crystal, method, remark, result
β-Al0.75In0.25GaO3/β-Al1.25Ga0.75O3 on β-Ga2O3(010), a dielectric-dependent hybrid + spin-orbit coupling, this method failed a lab check: barrier for holes, valence band discontinuity ΔE_v (positive if higher in the first layer) 0.054 eV
potassium niobate–potassium tantalate heterointerface (substrate: KTaO₃(001)), a dielectric-dependent hybrid + spin-orbit coupling, -, valence band discontinuity ΔE_v (positive if higher in the first layer) 0.210 eV; calculated band gap of the first layer 2.902 eV; calculated band gap of the second layer 3.775 eV
β-(Al₀.₂₅Ga₀.₇₅)₂O₃–β-(Al₀.₃₇₅Ga₀.₆₂₅)₂O₃ heterointerface (substrate: β-Ga₂O₃(001)), a dielectric-dependent hybrid + spin-orbit coupling, this method failed a lab check: barrier for holes, valence band discontinuity ΔE_v (positive if higher in the first layer) 0.094 eV
PbHf₀.₅Sn₀.₅O₃–Sr₀.₅Pb₀.₅ZrO₃ heterointerface (substrate: PbHf₀.₅Sn₀.₅O₃(001)), a dielectric-dependent hybrid + spin-orbit coupling, -, valence band discontinuity ΔE_v (positive if higher in the first layer) -0.274 eV; calculated band gap of the first layer 3.609 eV; calculated band gap of the second layer 4.250 eV
Y₀.₅Bi₀.₅InO₃–Ba₀.₅Pb₀.₅TiO₃ heterointerface (substrate: KTaO₃(001)), a dielectric-dependent hybrid + spin-orbit coupling, -, valence band discontinuity ΔE_v (positive if higher in the first layer) -0.104 eV; calculated band gap of the first layer 4.19 eV; calculated band gap of the second layer 2.58 eV
CdMgS (Cd content 43.75%)–In₀.₁₈₇₅Al₀.₆₈₇₅Ga₀.₁₂₅P heterointerface (substrate: Ge(110)), HSE06 + spin-orbit coupling, -, valence band discontinuity ΔE_v (positive if higher in the first layer) -1.357 eV; calculated band gap of the first layer 3.257 eV; calculated band gap of the second layer 2.116 eV
SrZr₀.₇₅Hf₀.₂₅O₃–strontium zirconate heterointerface (substrate: SrZrO₃(001)), a dielectric-dependent hybrid + spin-orbit coupling, -, valence band discontinuity ΔE_v (positive if higher in the first layer) -0.002 eV; calculated band gap of the first layer 6.027 eV; calculated band gap of the second layer 5.925 eV
LaScO3/PbHf0.25Sn0.75O3 on PrScO3(001), a dielectric-dependent hybrid + spin-orbit coupling, -, valence band discontinuity ΔE_v (positive if higher in the first layer) -0.447 eV; calculated band gap of the first layer 6.182 eV; calculated band gap of the second layer 3.435 eV